Computed values

formula & space group & theory & remark & net magnetic moment μ [Bohr magnetons per atom] \\
\hline
brownmillerite-type Ca2MnAlO5 & - & DFT-r2SCAN & - & 0.44 \\
CsLiZnTe2 & I-4m2 & HSEsol & - & 0.00 \\
KTaS3 & Cmc21 & r2SCAN+rVV10 & - & 0.00 \\
MoReTe2 & Pm & r2SCAN+rVV10 & - & 0.00 \\
CsMnHfAsS2 & Cmcm & r2SCAN+rVV10 & - & 0.00 \\
BaSm2O4 & Pnma & r2SCAN+rVV10 & 4f moments left out & 0.00 \\
ordered In0.25Al0.75Se & R3m & r2SCAN+rVV10 & - & 0.00 \\
RbZnSb & C2/m & r2SCAN+rVV10 & - & 0.00 \\
Li3Ni4O8 & R-3 & r2SCAN+U & the magnetic order is undecided & 0.07 \\
Ta3CoB4 & Immm & DFT-PBE & - & 0.00 \\
lithium indium disulfide (LiInS2) & Pmc21 & DFT-r2SCAN & - & 0.00 \\
Mn4WN5 & I-4 & DFT-r2SCAN & - & 0.00 \\